First-principles data

Crystal; Symmetry; Case; Theory; Remark; Result
Tm4(Te4O10)(SO4)4; P-1; -; r2SCAN; -; "elastic constant (C11) 69.5 GPa; elastic constant (C12) 36.7 GPa; elastic constant (C13) -10.4 GPa; elastic constant (C22) 74.9 GPa; elastic constant (C23) 2.2 GPa; elastic constant (C33) 90.7 GPa"
LaRhIrSnP; P4/nmm; -; r2SCAN; -; "electrons per atom (filled shells, La 5d) 2.1; band centre from the Fermi level (filled shells, La 5d) -2.78 eV; electrons per atom (filled shells, La 4f) 0.2; band centre from the Fermi level (filled shells, La 4f) -1.92 eV; electrons per atom (filled shells, Rh 4d) 8.3; band centre from the Fermi level (filled shells, Rh 4d) -3.03 eV"
Ag3FeF8 (100); P1, triclinic; terminated by Ag over 4 F; r2SCAN; -; work function 7.14 eV
amorphous Co52B24Fe24; -; -; r2SCAN; a learned potential made the glass; "density 7.926 g/cm³; mean coordination 12.06; mean bond length 2.399 Å; formation energy -0.001 eV/atom"
NaSr2LaSe4; P2/m, monoclinic; -; PBEsol; -; "lowest optical phonon at the zone centre (negative if imaginary) 60.98 cm⁻¹; mean electronic relative permittivity 5.878; long-wavelength refractive index (mean over directions) 2.425"
CaRhIr2Al4; R-3m, rhombohedral; -; r2SCAN; -; mean interband ε2 from 800 to 2500 nm 26
P63/mmc CuAlO2(11-20) on Pmc21 ScAlN2(100) [wurtzite (11-20)]; -; -; r²SCAN+rVV10 with HSE06 band edges; -; "valence offset (film less substrate) 0.153 eV; conduction offset (film less substrate) -0.553 eV"
CaMg2Au; Cmcm, orthorhombic; -; r2SCAN; -; "plasma energy 4.7 eV; root mean square Fermi speed 0.66 ×10⁶ m/s; coupling weighted logarithmic mean phonon energy 14 meV; coupling weighted root mean square phonon energy 19 meV; lambda times mean square phonon energy 88 meV²; phonon energy below which half of lambda lies 17 meV"
ScInAlN3; P3m1, trigonal; +1% isotropic strain within the (0001) plane; PBEsol; -; volume 10.9 Å³ per atom
RbNpO2(NO3)3; R-3c, rhombohedral; -; r²SCAN+U; -; "electrons per atom (filled shells, N 2p) 1.8; band centre from the valence band top (filled shells, N 2p) -7.75 eV; electrons per atom (filled shells, O 2p) 4.4; band centre from the valence band top (filled shells, O 2p) -3.04 eV"
PbZr3O7; P21/m, monoclinic; -; r2SCAN; -; "mean Bader charge (Pb) 1.39 e; mean Bader charge (Zr) 2.66 e; mean Bader charge (O) -1.34 e"
HfPtO4; I41md; -; MS-B86bl; -; volume 11.9 Å³ per atom